DFT results

## orthorhombic Ag₃Y₂CsS₅ (Cmcm, No. 63)
r2SCAN results
nearest-neighbour bond length d(Ag–S): 2.53 Å
nearest-neighbour bond length d(Y–S): 2.73 Å
nearest-neighbour bond length d(Cs–S): 3.48 Å

## 4H-BaRuO3 (P63/mmc)
r2SCAN results
crystallographic density D_x: 6.97 g/cc